Computed values

crystal & space group & functional & result \\
\hline
YIrBi intermetallic & F-43m & r²SCAN+rVV10 & energy above the convex hull 110 meV atom⁻¹; E_coh 5.53 eV/atom; density of states at the Fermi level 0.85 per eV per atom; bare Sommerfeld coefficient 5.97 mJ/(mol K²); density ρ 11.16 g/cm3; SOC-corrected formation energy -0.640 eV/atom \\
Ba3Pd2In intermetallic & P21/c & r2SCAN meta-GGA & energy above the convex hull 42 meV atom⁻¹; E_coh 3.33 eV/atom; density of states at the Fermi level 0.73 per eV per atom; bare Sommerfeld coefficient 10.26 mJ/(mol K²); density ρ 5.77 g/cm3 \\
La4Y11S22 & C2/m & r2SCAN meta-GGA & energy above the convex hull 0.0 meV atom⁻¹; E_coh 5.87 eV/atom; density of states at the Fermi level 0.07 per eV per atom; bare Sommerfeld coefficient 6.3 mJ/(mol K²); density ρ 4.13 g/cm3 \\
Y4GeSe3 & I4/mmm & r2SCAN meta-GGA & energy above the convex hull 0.0 meV atom⁻¹; E_coh 5.37 eV/atom; density of states at the Fermi level 0.33 per eV per atom; bare Sommerfeld coefficient 6.24 mJ/(mol K²); density ρ 5.66 g/cm3 \\
SrRh6Bi4 intermetallic & P-6m2 & r2SCAN meta-GGA & energy above the convex hull 62 meV atom⁻¹; E_coh 4.19 eV/atom; density of states at the Fermi level 0.51 per eV per atom; bare Sommerfeld coefficient 13.2 mJ/(mol K²); density ρ 11.64 g/cm3; SOC-corrected formation energy -0.171 eV/atom \\
Sc2Mg2Pd intermetallic & I4/mmm & r2SCAN meta-GGA & energy above the convex hull 23 meV atom⁻¹; E_coh 3.50 eV/atom; density of states at the Fermi level 0.46 per eV per atom; bare Sommerfeld coefficient 5.45 mJ/(mol K²); density ρ 3.85 g/cm3 \\
Rb2Ta3S6 (rubidium tantalum sulfide) & Cmc21 & r2SCAN meta-GGA & energy above the convex hull 0.0 meV atom⁻¹; E_coh 5.32 eV/atom; density of states at the Fermi level 0.29 per eV per atom; bare Sommerfeld coefficient 7.5 mJ/(mol K²); density ρ 6.11 g/cm3; SOC-corrected formation energy -1.397 eV/atom \\
Ba2Pd12Si7 (barium palladium silicide) & P-6 & r2SCAN meta-GGA & energy above the convex hull 69 meV atom⁻¹; E_coh 4.75 eV/atom; density of states at the Fermi level 0.41 per eV per atom; bare Sommerfeld coefficient 20.4 mJ/(mol K²); density ρ 8.30 g/cm3 \\
Ni2AuSe3 (nickel gold selenide) & P-3m1 & r2SCAN meta-GGA & energy above the convex hull 59 meV atom⁻¹; E_coh 3.63 eV/atom; density of states at the Fermi level 0.24 per eV per atom; bare Sommerfeld coefficient 3.42 mJ/(mol K²); density ρ 8.51 g/cm3; SOC-corrected formation energy -0.232 eV/atom \\
Hf2V2Ru intermetallic & I4/mmm & r2SCAN meta-GGA & energy above the convex hull 44 meV atom⁻¹; E_coh 6.01 eV/atom; density of states at the Fermi level 0.55 per eV per atom; bare Sommerfeld coefficient 6.55 mJ/(mol K²); density ρ 10.95 g/cm3; SOC-corrected formation energy -0.345 eV/atom \\
Ca2MgRh2In3 intermetallic & Cm & r2SCAN meta-GGA & energy above the convex hull 12 meV atom⁻¹; E_coh 3.58 eV/atom; density of states at the Fermi level 0.45 per eV per atom; bare Sommerfeld coefficient 8.48 mJ/(mol K²); density ρ 6.13 g/cm3 \\
Sr3Co4Ge4 (strontium cobalt germanide) & I-43m & r2SCAN meta-GGA & energy above the convex hull 84 meV atom⁻¹; E_coh 3.96 eV/atom; density of states at the Fermi level 0.27 per eV per atom; bare Sommerfeld coefficient 7.0 mJ/(mol K²); density ρ 6.22 g/cm3 \\
YCoNiGa2 intermetallic & I-4m2 & r2SCAN meta-GGA & energy above the convex hull 80 meV atom⁻¹; E_coh 4.32 eV/atom; density of states at the Fermi level 0.55 per eV per atom; bare Sommerfeld coefficient 6.45 mJ/(mol K²); density ρ 7.09 g/cm3 \\
Sr2AmOsO6 & P21/c & r2SCAN meta-GGA & energy above the convex hull 4 meV atom⁻¹; E_coh 5.66 eV/atom; density of states at the Fermi level 0.03 per eV per atom; bare Sommerfeld coefficient 0.7 mJ/(mol K²); density ρ 8.24 g/cm3; SOC-corrected formation energy -2.586 eV/atom \\
NbW3Mo2 & Imma & r2SCAN meta-GGA & energy above the convex hull 9 meV atom⁻¹; E_coh 7.00 eV/atom; density of states at the Fermi level 0.40 per eV per atom; bare Sommerfeld coefficient 5.58 mJ/(mol K²); density ρ 14.37 g/cm3; SOC-corrected formation energy -0.056 eV/atom \\
Hf6In2Al intermetallic & P-62m & r2SCAN meta-GGA & energy above the convex hull 50 meV atom⁻¹; E_coh 5.39 eV/atom; density of states at the Fermi level 0.57 per eV per atom; bare Sommerfeld coefficient 12.15 mJ/(mol K²); density ρ 11.4 g/cm3; SOC-corrected formation energy -0.222 eV/atom \\